DFT results

compound, space group, case, method, remark, result
Ti2AlB6, P6/mmm, -, DFT-r2SCAN, "metallic, and in good metals electrons carry most of the heat", bulk modulus divided by modulus of rigidity 1.22; speed of longitudinal sound waves 11.0 km s⁻¹; transverse acoustic velocity 6.86 km s⁻¹; average sound velocity 7.56 km s⁻¹; TD 1102 K; minimum lattice thermal conductivity 3.3 W/mK
AgKO2, Pmmm, -, DFT-r2SCAN, -, theoretical minimum direct band gap 1.43 eV
film of α-BiNbO4 (010) on orthorhombic AlGaN2 (100) [wurtzite (11-20)], -, -, r²SCAN+rVV10, -, work of separation (WoS) 1.66 J m-2; shortest distance across the interface 1.90 Å; interfacial dipole -2.66 eV
AuPt4Sr2Sb3, P-4m2, -, DFT-r2SCAN, -, number of electrons in occupied 5p states per Sb atom 3.7; occupied Sb 5p band centre relative to EF -3.92 eV
Cs2MnAsO7C, P2_1/m, -, r²SCAN+U, -, effective electron mass in the a direction 7.4 m_0
C14H14Cl2N2OZn, P-1, -, r²SCAN+D3(BJ), doubtful: the cell isn't fully relaxed, theoretical energy band gap 2.1 eV
GeS, P2_1/m, temp. 300 K, r²SCAN+rVV10, -, ω at 50% κph accumulation (100 nm grains) 62 cm-1; ω at 90% κph accumulation (100 nm grains) 199 cm-1
Tl2Rb3I5, C2/m, "thallium-site lead, growth conditions most conducive to defect formation", r²SCAN+rVV10 with HSE06 band edges, -, defect formation energy of the +1 charge state for EF at the valence band edge -1.59 eV; defect formation energy of the 0 charge state for EF at the valence band edge 1.29 eV; defect formation energy of the -1 charge state for EF at the valence band edge 4.23 eV; defect formation energy of the -2 charge state for EF at the valence band edge 7.87 eV; defect formation energy of the -3 charge state for EF at the valence band edge 11.95 eV